With r2SCAN+U, we obtain for RhFeBa$_{2}$O$_{6}$ [#225] a highest NQR transition frequency for O of 1.94 MHz. Calculations on TiPdBa$_{2}$O$_{6}$ [#225] with r2SCAN meta-GGA yield a highest NQR transition frequency for O of 2.52 MHz. Calculations on double perovskite CuBiCs$_{2}$Br$_{6}$ with r2SCAN+rVV10 yield a highest NQR transition frequency for Br of 109 MHz. Calculations on NpBiK$_{2}$O$_{6}$ [#225] with r2SCAN meta-GGA yield a highest NQR transition frequency for O of 1.11 MHz.